Formula & Space group & Theory & Result \\
\hline
Mg2SBr2 & #166 & r²SCAN+SOC & spin-orbit split-off energy 0.20 eV; spin splitting of the valence band 0.00 meV; coefficient α of the SOC-induced valence-band spin splitting 0.00 eV Å; spin splitting of the conduction band 0.00 meV; conduction-band spin-splitting coefficient α 0.00 eV Å \\
Hf2Ni2GaSb & I-42d & r²SCAN+SOC & spin-orbit split-off energy 0.10 eV; spin splitting of the valence band 0.00 meV; coefficient α of the SOC-induced valence-band spin splitting 0.07 eV Å; spin splitting of the conduction band 0.00 meV \\
Na3AcO3 & #221 & r²SCAN+SOC & spin-orbit split-off energy 1.13 eV; spin splitting of the valence band 0.00 meV; coefficient α of the SOC-induced valence-band spin splitting 0.00 eV Å; spin splitting of the conduction band 0.00 meV; conduction-band spin-splitting coefficient α 0.00 eV Å \\
Cu2In2TeS3 & C2 & r²SCAN+SOC & spin-orbit split-off energy 0.079 eV; spin splitting of the valence band 2 meV; coefficient α of the SOC-induced valence-band spin splitting 0.20 eV Å; spin splitting of the conduction band 13 meV; conduction-band spin-splitting coefficient α 0.84 eV Å \\